DFT results

Q: What does GGA-PBEsol give for orthorhombic Ti2B3 (No. 63)?
A: The cell volume (Z = 4) is 183.2 Å³ and the volume per atom is 9.160 Å³.

Task: estimate the GGA-PBE result for trigonal InGa2AsSb2 (No. 156).
Answer: cell volume (Z = 1) 180.2 Å³ and volume per atom 30.04 Å³

Q: What does PET-MAD-S 1.6 (machine-learned potential) give for tetragonal ZnAlBO4 (No. 82)?
A: The cell volume (14 atoms) is 141.3 Å³.

Task: estimate the optB86b-vdW result for AuSnP (Cc).
Answer: cell volume (12 atoms) 276.4 Å³

Q: What does r²SCAN give for Li2UNpN4 (I-4m2)?
A: The cell volume (16 atoms) is 210.9 Å³.

Task: estimate the GGA-PBE result for orthorhombic GaSe (No. 58).
Answer: cell volume 219.4 Å³ and number of atoms in the cell 8

Q: What does PW91 give for cubic Fe3Ni (No. 221) (remark: doubtful)?
A: The cell volume is 41.90 Å³ and the number of formula units Z is 1.

Q: What does SevenNet-l3i5 (machine-learned potential) give for tetragonal KScIrO4 (No. 107)?
A: The cell volume (Z = 2) is 182.5 Å³ and the volume per atom is 13.04 Å³.

Q: What does GGA-PBE give for tetragonal Al3C2F (No. 115)?
A: The cell volume is 65.67 Å³ and the number of atoms in the cell is 6.

Q: What does r²SCAN give for Pd (Im-3m)?
A: The cell volume (2 atoms) is 30.20 Å³.

Q: What does GGA-PBEsol give for monoclinic AlIn3PAsSb2 (No. 8)?
A: The cell volume is 464.5 Å³ and the number of formula units Z is 2.

Task: estimate the PET-OMat-S (machine-learned potential) result for HfTiO4 (I-4m2).
Answer: cell volume (12 atoms) 155.2 Å³

Task: estimate the PET-OMat-S (machine-learned potential) result for trigonal BaCd2P2 (No. 164).
Answer: cell volume 131.1 Å³ and number of formula units Z 1

Task: estimate the r2SCAN+rVV10 result for triclinic As2O2S (No. 1).
Answer: cell volume (Z = 6) 624.9 Å³

Task: estimate the r²SCAN result for rhombohedral MgNiSc6O12 (No. 148).
Answer: cell volume (hexagonal axes) 676.8 Å³ and number of formula units Z 3

Task: estimate the GGA-PBEsol result for MnSn (P6/mmm).
Answer: cell volume (6 atoms) 107.4 Å³